Computed values

- In5P4Sb (Imm2): GGA-PBEsol cell volume 540.2 Å³, number of atoms in the cell 20, volume per atom 27.01 Å³
- NaSbO3 (C2/m): r2SCAN meta-GGA cell volume 286.8 Å³, number of atoms in the cell 20